With r²SCAN, we obtain for La3Pd3Al8 in Immm, No. 71 an optical dielectric constant (real part, 633 nm) of -2.1 and an ε2 at 633 nm of 27. Calculations on Y6As5P in C2/m, No. 12 with r²SCAN yield an optical dielectric constant (real part, 633 nm) of 8.3 and an ε2 at 633 nm of 10. With r²SCAN, we obtain for Sr3Pd2Al4 in C2/m, No. 12 an optical dielectric constant (real part, 633 nm) of -8.7 and an ε2 at 633 nm of 13. With r²SCAN, we obtain for L12 NaPb3 an optical dielectric constant (real part, 633 nm) of -32 and an ε2 at 633 nm of 18. Calculations on La3Ag2Ga3 in Cmcm, No. 63 with r²SCAN yield an optical dielectric constant (real part, 633 nm) of -1.3 and an ε2 at 633 nm of 19. With r²SCAN, we obtain for YIrAl11 in C2/m an optical dielectric constant (real part, 633 nm) of -20 and an ε2 at 633 nm of 29. With r2SCAN+U, we obtain for A-site-ordered BaPrMn2O6 an optical dielectric constant (real part, 633 nm) of 1.2 and an ε2 at 633 nm of 3.6. Calculations on Ag2AuF8 in C2/m with r²SCAN yield an optical dielectric constant (real part, 633 nm) of -3.1 and an ε2 at 633 nm of 11. Calculations on NiAs-type chromium(II) selenide with r²SCAN yield an optical dielectric constant (real part, 633 nm) of -0.18 and an ε2 at 633 nm of 3.8. With r²SCAN, we obtain for Pd3Pt4Ge in I4/mmm an optical dielectric constant (real part, 633 nm) of -17 and an ε2 at 633 nm of 24. Calculations on Mn4GeC2As in P-6m2 with r²SCAN yield an optical dielectric constant (real part, 633 nm) of 5.6 and an ε2 at 633 nm of 21. With r²SCAN, we obtain for UPuRuPd in F-43m, No. 216 an optical dielectric constant (real part, 633 nm) of -0.94 and an ε2 at 633 nm of 46. With r²SCAN, we obtain for Mg4Ir3Cu in I4/mmm, No. 139 an optical dielectric constant (real part, 633 nm) of -11 and an ε2 at 633 nm of 15. With r²SCAN, we obtain for Y2RhGa in P21/m an optical dielectric constant (real part, 633 nm) of -4.4 and an ε2 at 633 nm of 15. With r²SCAN, we obtain for Y3As2Se in P-3m1, No. 164 an optical dielectric constant (real part, 633 nm) of 7.6 and an ε2 at 633 nm of 2.8. With r²SCAN, we obtain for Ir3Te2Se4 in C2/m, No. 12 an optical dielectric constant (real part, 633 nm) of 18 and an ε2 at 633 nm of 17. Calculations on SrPt2Ga2 in P4/nmm, No. 129 with r²SCAN yield an optical dielectric constant (real part, 633 nm) of -9.4 and an ε2 at 633 nm of 15. Calculations on MnFeSi in P-62m, No. 189 with r²SCAN yield an optical dielectric constant (real part, 633 nm) of 2.9 and an ε2 at 633 nm of 27. Calculations on Mg2Pd3Pt3 in Pmmm, No. 47 with r²SCAN yield an optical dielectric constant (real part, 633 nm) of -8.3 and an ε2 at 633 nm of 18. With r²SCAN, we obtain for ScTiP2 in R-3m an optical dielectric constant (real part, 633 nm) of 5.9 and an ε2 at 633 nm of 14. With r²SCAN, we obtain for YRuPtSi2 in I-4m2, No. 119 an optical dielectric constant (real part, 633 nm) of 2.8 and an ε2 at 633 nm of 19. With r²SCAN, we obtain for Y2ScAg3 in P4/mmm, No. 123 an optical dielectric constant (real part, 633 nm) of -3.3 and an ε2 at 633 nm of 6.5. With r²SCAN, we obtain for Ru2GaAl in P4/mmm, No. 123 an optical dielectric constant (real part, 633 nm) of -2.2 and an ε2 at 633 nm of 3.5. Calculations on BaAu4In2 in I4/mcm with r²SCAN yield an optical dielectric constant (real part, 633 nm) of -5.7 and an ε2 at 633 nm of 22. With r²SCAN, we obtain for Hf2AuSb3 in P-4m2, No. 115 an optical dielectric constant (real part, 633 nm) of -2.2 and an ε2 at 633 nm of 19. Calculations on Ta2CuAu in P4mm with r²SCAN yield an optical dielectric constant (real part, 633 nm) of -2.3 and an ε2 at 633 nm of 25. With r²SCAN, we obtain for Dy2Pt7In16 in Cmmm, No. 65 an optical dielectric constant (real part, 633 nm) of 0.10 and an ε2 at 633 nm of 23. Calculations on NiRhIn2 in P4/mmm with r²SCAN yield an optical dielectric constant (real part, 633 nm) of -1.3 and an ε2 at 633 nm of 11. With r²SCAN, we obtain for BaRh2B2 in I4/mmm, No. 139 an optical dielectric constant (real part, 633 nm) of 5.1 and an ε2 at 633 nm of 10. Calculations on NiIr2 in I4/mmm, No. 139 with r²SCAN yield an optical dielectric constant (real part, 633 nm) of -25 and an ε2 at 633 nm of 31. Calculations on Pd8GeBi2 in C2/m with r²SCAN yield an optical dielectric constant (real part, 633 nm) of -6.0 and an ε2 at 633 nm of 19. Calculations on VCo5Ga2 in I4/mmm with r²SCAN yield an optical dielectric constant (real part, 633 nm) of 5.3 and an ε2 at 633 nm of 29.